First-principles data

Ga2Na2GeS6 in Fdd2, orthorhombic by r2SCANh => cell volume V 2084 Å³, number of formula units Z 8
SnGe7Si4 in P3m1, trigonal by r²SCAN => cell volume V 273.2 Å³, number of formula units Z 1